DFT results

1. tetragonal CrMnPt14 (P4/mmm, no. 123): DFT (r2SCAN) bulk resistivity times mean free path along the axis where the product is largest 7.47 ×10⁻¹⁶ Ω m², degree of transport spin polarisation -3 %
2. orthorhombic YOsH5 (Cmcm, no. 63): DFT (r2SCAN) VB1–VB2 splitting 0.04 eV
3. orthorhombic Pb5SnSe6 (Amm2, no. 38): rSCAN calculated minimum direct band gap 1.009 eV
4. hexagonal Sr3GaN3 (P63/m, no. 176), strontium-on-gallium antisite defect: r²SCAN with HSE06 band edges E_ZPL (hole capture, initial charge -1) 1.08 eV, structural relaxation energy after a defect of charge -1 captures a hole 0.32 eV, mean phonon energy ħω for hole capture at q = -1 36 meV, S (Huang–Rhys, lower bound) for h⁺ capture at q = -1 9.1, classical barrier for nonradiative hole capture in charge state -1 0.44 eV, peak emission energy Eem for hole capture at charge -1 (if radiative) 0.75 eV
5. L12 Pt3Ag, under uniaxial strain of -0.5% in the [110] direction: DFT (PBEsol) ⟨vF⟩ 4.334 10⁵ m/s, strain energy 0.231 meV per atom, uniaxial normal stress (compression negative) -0.969 GPa
6. orthorhombic Li3CuSe2 (Ibam, no. 72): r²SCAN shifted to the HSE06 gap n (E ∥ a, λ = 589 nm) 2.27, n (E ∥ b, λ = 589 nm) 2.26, n (E ∥ c, λ = 589 nm) 2.27
7. stannite-type Cu2CoSiS4, temperature: 300 K: DFT (r2SCAN) lattice thermal conductivity κL of an individual 100 nm crystallite along the a axis 4.3 W m-1 K-1, intragrain lattice thermal conductivity along b for a grain size of 100 nm 4.3 W m-1 K-1, grain-interior phonon thermal conductivity parallel to c at 100 nm grain size 3.1 W m-1 K-1
8. Rb2MnF6 (P63mc): r²SCAN+U Mn–F nearest-neighbor distance 1.81 Å, Rb–F nearest-neighbor distance 2.93 Å
9. monoclinic Cs3TlU2Te6 (C2/m, no. 12): r²SCAN+rVV10 ħω_p 0.40 eV, RMS Fermi velocity 1.33 ×10⁵ m/s, ρ0λ product 447 ×10⁻¹⁶ Ω m², ħω_p,min 0.05 eV, max. plasma freq. 0.56 eV, ρ × λ (best axis) 236 ×10⁻¹⁶ Ω m²
10. orthorhombic La3Ge (Pnma, no. 62): DFT (r2SCAN) total magnetic moment per atom 0.26 μB/atom
11. rhombohedral Ba2BiBr (R-3m, no. 166): r²SCAN+rVV10 ΔHf -1.70 eV per atom
12. monoclinic Ba2EuNbO6 (C2/c, no. 15): DFT (r2SCAN) ΔHf -3.19 eV per atom
13. triclinic CsRbFeBr4 (P-1, no. 2): r²SCAN+U+rVV10 Rb quadrupolar coupling magnitude 8.64 MHz, max. NQR freq. (Rb) 4.92 MHz, Vzz(Fe) 19.1 ×10²¹ V/m², EFG asymmetry parameter η at the Fe site 0.11
14. orange mercuric iodide (P42/nmc, no. 137): r²SCAN+rVV10 E_above_hull 5 meV per atom, atomization energy per atom 1.54 eV per atom, ρ 6.25 g/cm3, formation energy with SOC -0.328 eV per atom; vs lab value: HgI2 (tetragonal, P42/nmc): formation enthalpy = -105.4 kJ/mol, or -0.3641 eV/atom (298 K); HgI2 (α (red, tetragonal), P42/nmc): density = 6.3 g/cm³
15. AlAs(110)–Rh interface: r²SCAN with HSE06 band edges (remark: this method failed a lab check: a barrier's change between two contacts on one III–V crystal; this method failed a lab check: a barrier's change between two nitrides or other such compounds on Si or Ge) φBn 0.92 eV, φBp 1.07 eV
16. Li4RuGa2 (R-3m), (0001) surface: DFT (r2SCAN) work function φ 2.94 eV
17. tetragonal Ru4Ir5Zn (P4/mmm, no. 123): DFT (r2SCAN) bulk modulus B0 314 GPa
18. ScRu4Ge4 (I4/mmm): DFT (r2SCAN) frequency of the highest optical mode at q = 0 neglecting LO–TO splitting 305 cm⁻¹, lowest optic-mode frequency ω_opt,min -36 cm⁻¹
19. orthorhombic TiTaMn6 (Pmm2, no. 25): DFT (r2SCAN) ΔHf -0.01 eV per atom
20. orthorhombic RbKSbF5 (Cmcm, no. 63): HSEsol total magnetic moment per atom 0.00 μB/atom
21. orthorhombic Cs2BaPbSb2 (Pmc21, no. 26): r²SCAN+rVV10 shifted to the HSE06 gap refractive index extrapolated to infinite wavelength 3.16, ε∞ 9.96, RI at 589 nm 3.85, birefringence in the long-wavelength limit 0.352, birefringence at 589 nm 0.296, E_onset (direct absorption, α = 1/μm) 0.88 eV
22. triclinic C17H17N3O3 (P-1, no. 2): r²SCAN+rVV10 electron density-of-states effective mass 4.2 mₑ, effective density of states for electrons at T = 300 K 2.2e+20 cm⁻³, energy of the next conduction band above the lowest one 0.10 eV, valence-band hole effective mass 7.1 mₑ, valence band DOS mass 5.4 mₑ, Nv at 300 K 3.1e+20 cm⁻³
23. Sc4Rh3Sn (P4/mmm): DFT (r2SCAN) ΔHf -0.89 eV per atom
24. triclinic C6H4BClFIO2 (P-1, no. 2): r²SCAN+rVV10 calculated smallest direct gap 3.00 eV, calculated energy gap including spin-orbit interaction 2.92 eV